r2SCAN+rVV10 predicts that monolayer ZrNCl on CoSi2(111) has an unrelaxed interfacial cleavage energy of 0.296 J m-2, a sheet-to-surface distance of 3.209 Å, a work function Φ of the contact of 5.063 eV and a vacuum level (VL) shift due to the added sheet of -0.127 eV. r2SCAN+rVV10 gives hydrazine bisborane (H10B2N2) (space group Pc) a volume per atom of 7.2 Å³/atom. r2SCAN with spin–orbit coupling predicts that PbSn3Te4 (space group Cmmm) (remark: The undoped crystal's own electrons and holes change the coefficient by 10 μV/K or more up to 10¹⁸ per cm³ at 300 K, up to 10¹⁹ at 600 K and up to 10²⁰ at 900 K, and the second set's often at heavier doping and lower temperature too. Those values hang on the gap, and on giving electrons and holes the same relaxation time. r2SCAN usually makes a gap too narrow. HSE06 gives these bands a gap of 0.05 eV) has a Seebeck coefficient along a at zero doping and T = 300 K of 30 μV K⁻¹, a Seebeck coefficient along a at zero doping and T = 600 K of 48 μV K⁻¹, a Seebeck coefficient along a at zero doping and T = 900 K of 68 μV K⁻¹, a thermopower S (undoped, b direction, 300 K) of 35 μV K⁻¹, a thermopower S (undoped, b direction, 600 K) of 49 μV K⁻¹ and a thermopower S (undoped, b direction, 900 K) of 66 μV K⁻¹. r2SCAN+SOC gives Zr2Ti5N7 (space group I4/mmm) a density of states within about 0.4 eV of the Fermi energy of 0.398 states/eV per atom.